compound & space group & system & method & result \\
\hline
CsRbHgF6 & P3m1 & - & N12 & DOS within ~0.4 eV of EF 0.605 states/eV per atom \\
cubic Ge8PdPt3 & Pm-3m & - & PBEsol & DOS within ~0.4 eV of EF 0.473 states/eV per atom \\
monoclinic GaIn2P3 & C2/m & - & HSE06 & DOS within ~0.4 eV of EF 0.231 states/eV per atom \\
HfRhCuZn & F-43m & Ti substituting for Hf, 1 in 8 & PBEsol & DOS within ~0.4 eV of EF 0.639 states/eV per atom \\
monoclinic ordered Ge1.5Si1.5C2 & C2 & Ga_{Si} (site 3 of 3), 1 in 15 & r2SCAN+SOC & DOS within ~0.4 eV of EF 0.119 states/eV per atom \\
cubic Sc3Te4 & I-43d & on the lattice of Np3Te4 & LDA & DOS within ~0.4 eV of EF 0.946 states/eV per atom \\
cubic Nb3Sn & - & Ni_{Sn}, 1 in 8 & HSE06 & DOS within ~0.4 eV of EF 0.902 states/eV per atom \\
SrPd3Au2 & P6/mmm & - & HISS & DOS within ~0.4 eV of EF 0.269 states/eV per atom \\
FeSi-type AlPd & - & Hf_{Pd}, 1 in 16 & LDA & DOS within ~0.4 eV of EF 0.261 states/eV per atom \\
monoclinic ordered ZrSi1.25Ge0.75 & Cm & - & PBEsol & DOS within ~0.4 eV of EF 0.297 states/eV per atom \\
Ba4MgZn3Al2 & Cm & - & LDA & DOS within ~0.4 eV of EF 0.672 states/eV per atom; ΔH_mix relative to Ba2Zn2Al (Immm) and Ba2Mg2Al (Immm) 5.243 meV/atom \\
monoclinic O6ScSr2Zr & P21/c & - & HISS & DOS within ~0.4 eV of EF 0.656 states/eV per atom \\
tetragonal Co6NiTi & P4/mmm & P4/mmm order with 33% unlike pairs & N12 & DOS within ~0.4 eV of EF 1.281 states/eV per atom; spin polarisation of the electronic states near the Fermi level -50.08 %; maximum local spin moment 1.526 Bohr magnetons \\
tetragonal NiSnZr4 & P4/mcc & Sb_{Sn}, 1 in 4 & HSE06 & DOS within ~0.4 eV of EF 0.754 states/eV per atom \\
triclinic Al11FeLa & P-1 & La_{i}×, 26-atom cell & HSE12 & DOS within ~0.4 eV of EF 0.372 states/eV per atom \\
rhombohedral N2ScZr & R-3m & - & PBEsol & DOS within ~0.4 eV of EF 0.226 states/eV per atom \\